First-principles data

Task: estimate the DFT (r2SCAN) result for NaClO4·H2O (C2/c, #15).
Answer: highest LO frequency of the IR-active modes 3759 cm⁻¹

Task: estimate the DFT (r2SCAN) result for PbB2O3F2 (P31m, #157).
Answer: highest LO frequency of the IR-active modes 1143 cm⁻¹

Q: What does DFT (r2SCAN) give for Ba8In8O19 (Cm)?
A: The highest LO frequency of the IR-active modes is 647 cm⁻¹.

Task: estimate the DFT (r2SCAN) result for Rb2MoAs2O9 (P-1).
Answer: highest LO frequency of the IR-active modes 979 cm⁻¹

Q: What does DFT (r2SCAN) give for Ba2V2Te2O11 (P21/m, #11)?
A: The highest LO frequency of the IR-active modes is 993 cm⁻¹.

Q: What does r2SCAN+U and HSE06 give for BaMn(SeO4)2 (R-3, #148)?
A: The highest LO frequency of the IR-active modes is 911 cm⁻¹.

Task: estimate the r2SCAN+U and HSE06 result for Sr3FeRhO6 (R-3c, #167).
Answer: highest LO frequency of the IR-active modes 640 cm⁻¹

Q: What does DFT (r2SCAN) give for SrC2-II?
A: The highest LO frequency of the IR-active modes is 355 cm⁻¹.

Task: estimate the r2SCAN and r2SCAN+rVV10 result for ordered InAs0.75P0.25 (P-43m, #215).
Answer: highest LO frequency of the IR-active modes 314 cm⁻¹

Q: What does r2SCAN+U and HSE06 give for MgFeCr4O8 (Cm, #8)?
A: The highest LO frequency of the IR-active modes is 726 cm⁻¹.

Q: What does r2SCAN and r2SCAN+rVV10 give for NiGeSe3 (C2/m)?
A: The highest LO frequency of the IR-active modes is 316 cm⁻¹.

Task: estimate the DFT (r2SCAN) result for KBH4 (P42/nmc, #137).
Answer: highest LO frequency of the IR-active modes 2410 cm⁻¹

Q: What does r2SCAN+U give for ZnNiPt2O6 (Cmmm, #65)?
A: The highest LO frequency of the IR-active modes is 755 cm⁻¹.

Q: What does r2SCAN and r2SCAN+rVV10 give for GaSiAsSe (P3m1, #156)?
A: The highest LO frequency of the IR-active modes is 450 cm⁻¹.

Q: What does r2SCAN+U and HSE06 give for CoFeO(PO4) (Pnma, #62)?
A: The highest LO frequency of the IR-active modes is 1188 cm⁻¹.

Q: What does DFT (r2SCAN) give for Al6Ge5 (R-3c, #167)?
A: The highest LO frequency of the IR-active modes is 348 cm⁻¹.

Q: What does DFT (r2SCAN) give for ordered PbZr0.5Ti0.5O3 (R3m, #160) (remark: has imaginary modes)?
A: The highest LO frequency of the IR-active modes is 802 cm⁻¹.

Q: What does r2SCAN and r2SCAN+rVV10 give for Ba3Sc2S6 (I4/mmm)?
A: The highest LO frequency of the IR-active modes is 426 cm⁻¹.

Q: What does DFT (r2SCAN) give for ZnTiF6 (R-3, #148)?
A: The highest LO frequency of the IR-active modes is 716 cm⁻¹.

Q: What does DFT (r2SCAN) give for LaPN2 (C2/c, #15)?
A: The highest LO frequency of the IR-active modes is 1089 cm⁻¹.

Task: estimate the r2SCAN+U and HSE06 result for Mn3SiO4F2 (Pnma, #62).
Answer: highest LO frequency of the IR-active modes 1012 cm⁻¹

Q: What does r2SCAN and r2SCAN+rVV10 give for ZnGa2Te3S (P1, #1)?
A: The highest LO frequency of the IR-active modes is 340 cm⁻¹.

Task: estimate the DFT (r2SCAN) result for BaZrF6 (P21/c).
Answer: highest LO frequency of the IR-active modes 586 cm⁻¹

Task: estimate the r2SCAN and r2SCAN+rVV10 result for ordered CuGaTe1.5S0.5 (C2, #5).
Answer: highest LO frequency of the IR-active modes 329 cm⁻¹